aluminum tantalate [P-4m2] / rev-vdW-DF2 / conventional cell volume (Z = 1) 59.56 Å³
WZ gallium arsenide / GFN1-xTB (tight binding) / cell volume (4 atoms) 96.25 Å³
Ta2S5 [C2/c] / PET-OMat-S (machine-learned potential) / unit cell volume 683.9 Å³ / number of formula units Z 4
Ge3Sb2S3Te3 [Cm] / PET-MAD-S 1.6 (machine-learned potential) / conventional cell volume 629.9 Å³ / number of atoms in the cell 22